In₃Sn₃Y₁₀ in #189; vdW-DF3-opt2; near-Fermi-level density of states (DOS, window half-width ≈ 0.4 eV): 0.926 states/eV per atom
Ag₃NdTe₃ in #148; DFT (r2SCAN); average volume per atom: 28.7 Å^3/atom
CoCrIr₂ in #59; DFT (r2SCAN); B0: 236 GPa
As₄Ba₃Si₂ in #15, substitutional P on the As site (PAs), site 8f at 0.25 0.2 0.29; r2SCAN+rVV10 with HSE06 band edges; number of unpaired electrons in the +1 charge state: 1; number of unpaired electrons in the 0 charge state: 0.00
Pd₂Te₃ in #164; r2SCAN+rVV10; average volume per atom: 23.2 Å^3/atom
ZrRhSb in F-43m, N on Sb's site; hybrid DFT (HSE06) (remark: further charges may be stable); acceptor ionization energy (0/-1): 0.48 eV; charge-state transition level (0/-1) under the CBM: 1.06 eV; charge-state transition level (-1/-2) referenced to the VBM: 0.73 eV; charge-state transition level (-1/-2) under the CBM: 0.81 eV; charge-state transition level (-2/-3) referenced to the VBM: 1.04 eV; charge-state transition level (-2/-3) under the CBM: 0.50 eV
Li2Ni2(SO4)3 in C2/c; r2SCAN+U; ρ_calc: 3.25 g/cm3; formation energy ΔEcp relative to the most competing phases: 21 meV per atom
Al₁₂Ni in #204; DFT (r2SCAN); CIELAB lightness L*: 93; a* value: 0.00; CIELAB yellow-blue coordinate b*: 1; chroma in the CIE L*a*b* colour space: 1
AlAsGa₃Sb₃ in #156; HSE12s; theoretical E_gap: 0.00 eV
C₂₈H₂₂O₂S₄ in #14, at 2 GPa; RS-DDH; theoretical E_gap: 1.81 eV
AsCdIrO₆ in #163; DFT (r2SCAN); mean combined spin moment of each Ir atom and the polarization it induces: 1.94 μ_B
BaOSZn in #63; r2SCAN+U, scaled to measurement; photoluminescence (PL) emission energy of divalent manganese from r2SCAN with a Hubbard U correction: 1.98 eV
BeZn3S2Se2 in Amm2; PET-OMAD-S (machine-learned potential); lowest zone-center optical phonon frequency (negative if imaginary): 59.16 cm-1; κl,avg (300 K): 13.09 W m-1 K-1; κl,avg (300 K, no isotope scattering): 13.79 W m-1 K-1
S₂Sr₃Te in #71, Te on the S site (TeS), in the growth that favours it most; r2SCAN+rVV10 with HSE06 band edges; defect formation energy at mid-gap: 0.16 eV
Td-MoTe₂/1L zirconium diselenide junction; r2SCAN+rVV10 with HSE06 band edges (remark: this method failed a lab check: a barrier's change between two contacts, against spectra); n-type Schottky barrier height: 0.236 eV; p-type Schottky barrier height: 0.806 eV
La5RhAu2N in Cmc21; DFT (r2SCAN); Bader volume averaged over La sites: 25.3 Å3; Bader volume averaged over Rh sites: 30.4 Å3; Bader volume averaged over Au sites: 38.6 Å3; Bader volume averaged over N sites: 16.9 Å3